Calculated properties

orthorhombic RbMoO₂(AsO₄) in Fddd, No. 70 was studied in r2SCAN meta-GGA, where its elastic stiffness C44 equals 20.3 GPa, its elastic stiffness C55 equals 36.9 GPa and its elastic stiffness C66 equals 19.3 GPa.
tetragonal Cr₂CoB₂ in P4/mbm, No. 127 was studied in r2SCAN meta-GGA, where its elastic stiffness C11 equals 444 GPa, its elastic stiffness C12 equals 99.5 GPa, its elastic stiffness C13 equals 197 GPa, its elastic stiffness C33 equals 426 GPa, its elastic stiffness C44 equals 229 GPa and its elastic stiffness C66 equals 210 GPa.
SrYAuSe3 in P21/m was studied in r2SCAN+rVV10, where its elastic stiffness C44 equals 25.1 GPa, its elastic stiffness C55 equals 20.4 GPa, its elastic stiffness C66 equals 43.5 GPa, its elastic stiffness C15 equals -5.5 GPa, its elastic stiffness C25 equals 2.4 GPa and its elastic stiffness C35 equals 2.6 GPa.
Within r2SCAN+rVV10, monoclinic C₈H₁₂Cl₂CuN₆ in P2₁/c, No. 14 is found to have an elastic stiffness C11 of 40.0 GPa, an elastic stiffness C12 of 15.9 GPa, an elastic stiffness C13 of 14.5 GPa, an elastic stiffness C22 of 27.2 GPa, an elastic stiffness C23 of 11.1 GPa and an elastic stiffness C33 of 14.7 GPa.
orthorhombic Ca₂Ir₂Cu in Immm, No. 71 was studied in r2SCAN meta-GGA, where its elastic stiffness C11 equals 179 GPa, its elastic stiffness C12 equals 103 GPa, its elastic stiffness C13 equals 38.4 GPa, its elastic stiffness C22 equals 275 GPa, its elastic stiffness C23 equals 62.3 GPa and its elastic stiffness C33 equals 139 GPa.
Within r2SCAN+rVV10, triclinic C₁₂H₂₆S₂ in P1̄, No. 2 is found to have an elastic stiffness C24 of 6.8 GPa, an elastic stiffness C25 of -5.1 GPa, an elastic stiffness C26 of -3.0 GPa, an elastic stiffness C34 of 15.5 GPa, an elastic stiffness C35 of -11.8 GPa and an elastic stiffness C36 of -7.4 GPa.
monoclinic Ca₂Sc₃Sn₄ in P2₁/c, No. 14 was studied in r2SCAN meta-GGA, where its elastic stiffness C44 equals 37.4 GPa, its elastic stiffness C55 equals 41.3 GPa, its elastic stiffness C66 equals 48.2 GPa, its elastic stiffness C15 equals -4.0 GPa, its elastic stiffness C25 equals -2.9 GPa and its elastic stiffness C35 equals -0.3 GPa.
orthorhombic CuAg₂ZnGa in Imm2, No. 44 was studied in r2SCAN meta-GGA, where its elastic stiffness C44 equals 50.1 GPa, its elastic stiffness C55 equals 8.0 GPa and its elastic stiffness C66 equals 30.6 GPa.